Computed values

With r²SCAN + SOC, we obtain for holes in wurtzite GaAs (P6$_3$mc) (remark: The undoped crystal's own electrons and holes change the coefficient by 10 μV/K or more up to 10¹⁸ per cm³ at 900 K, and the second set's often at heavier doping and lower temperature too. Those values hang on the gap, and on giving electrons and holes the same relaxation time. r2SCAN usually makes a gap too narrow. HSE06 gives these bands a gap of 1.23 eV) a highest power factor normalised by the relaxation time at 300 K with a Seebeck coefficient of magnitude no less than 100 microvolts per K of 3.8 ×10¹⁰ W/(m K² s), a highest power factor normalised by the relaxation time at 600 K with a Seebeck coefficient of magnitude no less than 100 microvolts per K of 13 ×10¹⁰ W/(m K² s) and a highest power factor normalised by the relaxation time at 900 K with a Seebeck coefficient of magnitude no less than 100 microvolts per K of 32 ×10¹⁰ W/(m K² s).
With HSE06 + SOC, we obtain for holes in LaMoN$_3$ (C2/c) a maximum S²σ/τ at 300 K of 17 ×10¹⁰ W/(m K² s), a maximum S²σ/τ at 600 K of 29 ×10¹⁰ W/(m K² s) and a maximum S²σ/τ at 900 K of 32 ×10¹⁰ W/(m K² s).
With r²SCAN + SOC, we obtain for holes in Ba3CaGe2 (Ibam) (remark: The undoped crystal's own electrons and holes change the coefficient by 10 μV/K or more up to 10¹⁸ per cm³ at 300 K, up to 10¹⁹ at 600 K and up to 10²⁰ at 900 K, and the second set's often at heavier doping and lower temperature too. Those values, of which some even have their sign reversed, hang on the gap, and on giving electrons and holes the same relaxation time. r2SCAN usually makes a gap too narrow. HSE06 gives these bands a gap of 0.33 eV) a highest power factor normalised by the relaxation time at 300 K with a Seebeck coefficient of magnitude no less than 100 microvolts per K of 5.8 ×10¹⁰ W/(m K² s).
Calculations on holes in MgGa$_2$SiN$_4$ (I$\bar{4}$2m) with r²SCAN + SOC yield a maximum S²σ/τ at 300 K of 26 ×10¹⁰ W/(m K² s), a maximum S²σ/τ at 600 K of 59 ×10¹⁰ W/(m K² s) and a maximum S²σ/τ at 900 K of 72 ×10¹⁰ W/(m K² s).
Calculations on holes in IrSbP (P2$_1$/c) with r²SCAN + SOC (remark: The undoped crystal's own electrons and holes change the coefficient by 10 μV/K or more up to 10¹⁸ per cm³ at 900 K, and the second set's often at heavier doping and lower temperature too. Those values hang on the gap, and on giving electrons and holes the same relaxation time. r2SCAN usually makes a gap too narrow. HSE06 gives these bands a gap of 1.39 eV) yield a maximum S²σ/τ at 300 K of 18 ×10¹⁰ W/(m K² s), a maximum S²σ/τ at 600 K of 43 ×10¹⁰ W/(m K² s) and a maximum S²σ/τ at 900 K of 65 ×10¹⁰ W/(m K² s).
Calculations on electrons in Ba2Hf3O8 (C2/m) with HSE06 + SOC yield a maximum S²σ/τ at 300 K of 8.2 ×10¹⁰ W/(m K² s), a maximum S²σ/τ at 600 K of 23 ×10¹⁰ W/(m K² s) and a maximum S²σ/τ at 900 K of 38 ×10¹⁰ W/(m K² s).
Calculations on electrons in ZnInGaSe2S2 (P1) with HSE06 + SOC yield a maximum S²σ/τ at 300 K of 1.8 ×10¹⁰ W/(m K² s), a maximum S²σ/τ at 600 K of 5.0 ×10¹⁰ W/(m K² s) and a maximum S²σ/τ at 900 K of 8.9 ×10¹⁰ W/(m K² s).
With HSE06 + SOC, we obtain for holes in bridgmanite (MgSiO3) (Pnma) a maximum S²σ/τ at 300 K of 27 ×10¹⁰ W/(m K² s), a maximum S²σ/τ at 600 K of 49 ×10¹⁰ W/(m K² s) and a maximum S²σ/τ at 900 K of 58 ×10¹⁰ W/(m K² s).
Calculations on holes in Y$_2$RhSbO$_7$ (Imma) with r²SCAN + SOC yield a maximum S²σ/τ at 300 K of 5.4 ×10¹⁰ W/(m K² s), a maximum S²σ/τ at 600 K of 13 ×10¹⁰ W/(m K² s) and a maximum S²σ/τ at 900 K of 16 ×10¹⁰ W/(m K² s).
With HSE06 + SOC, we obtain for holes in PtS4F (P-1) a maximum S²σ/τ at 300 K of 9.2 ×10¹⁰ W/(m K² s), a maximum S²σ/τ at 600 K of 19 ×10¹⁰ W/(m K² s) and a maximum S²σ/τ at 900 K of 25 ×10¹⁰ W/(m K² s).
With r²SCAN + SOC, we obtain for conduction electrons in Y$_2$P$_4$O$_{13}$ (C222$_1$) a maximum S²σ/τ at 300 K of 3.1 ×10¹⁰ W/(m K² s), a maximum S²σ/τ at 600 K of 7.9 ×10¹⁰ W/(m K² s) and a maximum S²σ/τ at 900 K of 11 ×10¹⁰ W/(m K² s).
With HSE06 + SOC, we obtain for holes in LiH$_4$IO$_6$·H$_2$O (P$\bar{1}$) a maximum S²σ/τ at 300 K of 8.4 ×10¹⁰ W/(m K² s), a maximum S²σ/τ at 600 K of 12 ×10¹⁰ W/(m K² s) and a maximum S²σ/τ at 900 K of 13 ×10¹⁰ W/(m K² s).
With HSE06, we obtain for holes in PrBi$_2$O$_4$Br (P4/mmm) a maximum S²σ/τ at 300 K of 10 ×10¹⁰ W/(m K² s), a maximum S²σ/τ at 600 K of 32 ×10¹⁰ W/(m K² s) and a maximum S²σ/τ at 900 K of 51 ×10¹⁰ W/(m K² s).
Calculations on holes in AuOF (R$\bar{3}$) with r²SCAN + SOC (remark: The holes are so heavy that they may hop rather than move in bands, which the calculation assumes) yield a maximum S²σ/τ at 300 K of 5.5 ×10¹⁰ W/(m K² s), a maximum S²σ/τ at 600 K of 5.4 ×10¹⁰ W/(m K² s) and a maximum S²σ/τ at 900 K of 4.9 ×10¹⁰ W/(m K² s).
With HSE06 + SOC, we obtain for holes in BaSeS$_2$ (P$\bar{4}$2$_1$m) a maximum S²σ/τ at 300 K of 11 ×10¹⁰ W/(m K² s), a maximum S²σ/τ at 600 K of 29 ×10¹⁰ W/(m K² s) and a maximum S²σ/τ at 900 K of 38 ×10¹⁰ W/(m K² s).
Calculations on conduction electrons in Cd$_2$Sn$_2$Sb$_3$P (C2) with r²SCAN + SOC (remark: The undoped crystal's own electrons and holes change the coefficient by 10 μV/K or more up to 10¹⁸ per cm³ at 600 K and up to 10¹⁹ at 900 K, and the second set's often at heavier doping and lower temperature too. Those values hang on the gap, and on giving electrons and holes the same relaxation time. r2SCAN usually makes a gap too narrow. HSE06 gives these bands a gap of 0.26 eV) yield a highest power factor normalised by the relaxation time at 300 K with a Seebeck coefficient of magnitude no less than 100 microvolts per K of 0.45 ×10¹⁰ W/(m K² s).